Simulation summary

We ran HSEsol on ordered Mg0.5Hg0.5Se (space group Pm) (remark: doubtful: it includes the strain energy of another functional's geometry) and found that its relative energy vs. Cm ordering is 1.135 meV/atom.